First-principles data

At the r²SCAN+rVV10 shifted to the HSE06 gap level, HgCdTe₂ in R3m, rhombohedral shows a calculated absorption onset energy minus bandgap of 0.04 eV, an optical absorption edge at 10 μm⁻¹ (direct transitions only) of 1.94 eV, a direct absorption coefficient at 589 nm of 13 per μm and a photovoltaic efficiency limit of a 0.5 μm film from direct optical transitions of 18.0 %.

At the r²SCAN+rVV10 shifted to the HSE06 gap level, K₃US₄ in P2/c, monoclinic shows a calculated absorption onset energy minus bandgap of 0.56 eV, an optical absorption edge at 10 μm⁻¹ (direct transitions only) of 3.45 eV, a direct absorption coefficient at 589 nm of 0.00 per μm and a photovoltaic efficiency limit of a 0.5 μm film from direct optical transitions of 3.0 %.

At the r²SCAN shifted to the HSE06 gap level, Rb₃Bi₂PaO₉ in P3̄m1, trigonal shows a calculated absorption onset energy minus bandgap of 0.05 eV, an optical absorption edge at 10 μm⁻¹ (direct transitions only) of 2.33 eV, a direct absorption coefficient at 589 nm of 7.6 per μm and a photovoltaic efficiency limit of a 0.5 μm film from direct optical transitions of 28.8 %.

At the r²SCAN shifted to the HSE06 gap level, CsAg(SeO₄)₂ in C2/m, monoclinic shows a calculated absorption onset energy minus bandgap of 0.13 eV, an optical absorption edge at 10 μm⁻¹ (direct transitions only) of 2.42 eV, a direct absorption coefficient at 589 nm of 0.00 per μm and a photovoltaic efficiency limit of a 0.5 μm film from direct optical transitions of 16.3 %.

According to r²SCAN+rVV10 shifted to the HSE06 gap, AgMg₂GaSe₄ in I4̄2m, tetragonal has a calculated absorption onset energy minus bandgap of 0.10 eV, an optical absorption edge at 10 μm⁻¹ (direct transitions only) of 3.53 eV, a direct absorption coefficient at 589 nm of 0.00 per μm and a photovoltaic efficiency limit of a 0.5 μm film from direct optical transitions of 10.1 %.

At the r²SCAN+U shifted to the HSE06 gap level, ZnWF6 in R-3 shows a calculated absorption onset energy minus bandgap of 2.75 eV, an optical absorption edge at 10 μm⁻¹ (direct transitions only) of 6.11 eV, a direct absorption coefficient at 589 nm of 0.00 per μm and a photovoltaic efficiency limit of a 0.5 μm film from direct optical transitions of 2.2 %.

At the r²SCAN+U shifted to the HSE06 gap level, LiMn₂O₂(PO₄)₂ in P1, triclinic shows a calculated absorption onset energy minus bandgap of 0.06 eV, an optical absorption edge at 10 μm⁻¹ (direct transitions only) of 2.69 eV, a direct absorption coefficient at 589 nm of 0.00 per μm and a photovoltaic efficiency limit of a 0.5 μm film from direct optical transitions of 8.9 %.

According to r²SCAN+rVV10 shifted to the HSE06 gap, TlCuThSe₃ in Cmcm, orthorhombic has a calculated absorption onset energy minus bandgap of 0.32 eV, an optical absorption edge at 10 μm⁻¹ (direct transitions only) of 3.12 eV, a direct absorption coefficient at 589 nm of 0.00 per μm and a photovoltaic efficiency limit of a 0.5 μm film from direct optical transitions of 9.7 %.

According to r²SCAN shifted to the HSE06 gap, CuFe₂Rh₃S₈ in R3m, rhombohedral has a calculated absorption onset energy minus bandgap of 0.35 eV, an optical absorption edge at 10 μm⁻¹ (direct transitions only) of 1.16 eV, a direct absorption coefficient at 589 nm of 27 per μm and a photovoltaic efficiency limit of a 0.5 μm film from direct optical transitions of 18.3 %.

According to r²SCAN+rVV10 shifted to the HSE06 gap, HgInS in C2/m, monoclinic has a calculated absorption onset energy minus bandgap of 0.65 eV, an optical absorption edge at 10 μm⁻¹ (direct transitions only) of 1.97 eV, a direct absorption coefficient at 589 nm of 15 per μm and a photovoltaic efficiency limit of a 0.5 μm film from direct optical transitions of 15.1 %.

At the r²SCAN shifted to the HSE06 gap level, CuCrHfSe₄ in Imma, orthorhombic shows a calculated absorption onset energy minus bandgap of 0.09 eV, an optical absorption edge at 10 μm⁻¹ (direct transitions only) of 1.69 eV, a direct absorption coefficient at 589 nm of 19 per μm and a photovoltaic efficiency limit of a 0.5 μm film from direct optical transitions of 22.4 %.

According to r²SCAN+rVV10 shifted to the HSE06 gap, RbCaRuCl₆ in P312, trigonal has a calculated absorption onset energy minus bandgap of 0.05 eV, an optical absorption edge at 10 μm⁻¹ (direct transitions only) of 4.25 eV, a direct absorption coefficient at 589 nm of 0.00 per μm and a photovoltaic efficiency limit of a 0.5 μm film from direct optical transitions of 6.0 %.

At the r²SCAN+rVV10 shifted to the HSE06 gap level, Ba₄As₂BrCl in P2/m, monoclinic shows a calculated absorption onset energy minus bandgap of 0.04 eV, an optical absorption edge at 10 μm⁻¹ (direct transitions only) of 2.44 eV, a direct absorption coefficient at 589 nm of 7.6 per μm and a photovoltaic efficiency limit of a 0.5 μm film from direct optical transitions of 27.4 %.

According to r²SCAN shifted to the HSE06 gap, SrNbO₂N in Ima2, orthorhombic has a calculated absorption onset energy minus bandgap of 0.01 eV, a direct absorption coefficient at 589 nm of 7.5 per μm and a photovoltaic efficiency limit of a 0.5 μm film from direct optical transitions of 33.3 %.

At the r²SCAN+rVV10 shifted to the HSE06 gap level, TbAgTe₂ in P4̄2₁m, tetragonal (remark: 4f levels left out) shows a calculated absorption onset energy minus bandgap of 0.48 eV, an optical absorption edge at 10 μm⁻¹ (direct transitions only) of 2.53 eV, a direct absorption coefficient at 589 nm of 2.9 per μm and a photovoltaic efficiency limit of a 0.5 μm film from direct optical transitions of 19.7 %.

At the r²SCAN shifted to the HSE06 gap level, RbMg₂Zn₂P₃ in R3̄m, rhombohedral shows a calculated absorption onset energy minus bandgap of 0.07 eV, an optical absorption edge at 10 μm⁻¹ (direct transitions only) of 1.88 eV, a direct absorption coefficient at 589 nm of 12 per μm and a photovoltaic efficiency limit of a 0.5 μm film from direct optical transitions of 26.7 %.

At the r²SCAN shifted to the HSE06 gap level, YAgSe₂ in P2₁2₁2₁, orthorhombic shows a calculated absorption onset energy minus bandgap of 0.64 eV, an optical absorption edge at 10 μm⁻¹ (direct transitions only) of 3.01 eV, a direct absorption coefficient at 589 nm of 0.033 per μm and a photovoltaic efficiency limit of a 0.5 μm film from direct optical transitions of 9.1 %.

At the r²SCAN shifted to the HSE06 gap level, Tb₂DyYN₄ in P2/m, monoclinic (remark: 4f levels left out) shows a calculated absorption onset energy minus bandgap of 0.30 eV, an optical absorption edge at 10 μm⁻¹ (direct transitions only) of 1.32 eV, a direct absorption coefficient at 589 nm of 21 per μm and a photovoltaic efficiency limit of a 0.5 μm film from direct optical transitions of 22.7 %.

According to r²SCAN shifted to the HSE06 gap+SOC, Rb₂YbI₄ in I4/mmm, tetragonal has a calculated absorption onset energy minus bandgap of 0.00 eV, an optical absorption edge at 10 μm⁻¹ (direct transitions only) of 6.78 eV, a direct absorption coefficient at 589 nm of 0.00 per μm and a photovoltaic efficiency limit of a 0.5 μm film from direct optical transitions of 10.5 %.

At the r²SCAN+rVV10 shifted to the HSE06 gap level, RbFeZrSe₃ in P2₁/m, monoclinic shows a calculated absorption onset energy minus bandgap of 0.01 eV, an optical absorption edge at 10 μm⁻¹ (direct transitions only) of 1.99 eV, a direct absorption coefficient at 589 nm of 15 per μm and a photovoltaic efficiency limit of a 0.5 μm film from direct optical transitions of 27.8 %.

According to r²SCAN+rVV10 shifted to the HSE06 gap, Rb3KAg2Sb2 in Pm has a calculated absorption onset energy minus bandgap of 0.50 eV, an optical absorption edge at 10 μm⁻¹ (direct transitions only) of 2.43 eV, a direct absorption coefficient at 589 nm of 0.52 per μm and a photovoltaic efficiency limit of a 0.5 μm film from direct optical transitions of 16.7 %.

According to r²SCAN shifted to the HSE06 gap, LiTlPtO₄ in Imma, orthorhombic has a calculated absorption onset energy minus bandgap of 0.79 eV, an optical absorption edge at 10 μm⁻¹ (direct transitions only) of 3.66 eV, a direct absorption coefficient at 589 nm of 0.00 per μm and a photovoltaic efficiency limit of a 0.5 μm film from direct optical transitions of 2.2 %.

At the r²SCAN shifted to the HSE06 gap level, PtTiO₄ in I4₁md, tetragonal shows a calculated absorption onset energy minus bandgap of 0.52 eV, an optical absorption edge at 10 μm⁻¹ (direct transitions only) of 3.22 eV, a direct absorption coefficient at 589 nm of 0.00 per μm and a photovoltaic efficiency limit of a 0.5 μm film from direct optical transitions of 6.9 %.

According to r²SCAN+U shifted to the HSE06 gap, Mg₃Co₂O₇ in Cmc2₁, orthorhombic has a calculated absorption onset energy minus bandgap of 0.20 eV, an optical absorption edge at 10 μm⁻¹ (direct transitions only) of 2.14 eV, a direct absorption coefficient at 589 nm of 8.2 per μm and a photovoltaic efficiency limit of a 0.5 μm film from direct optical transitions of 23.5 %.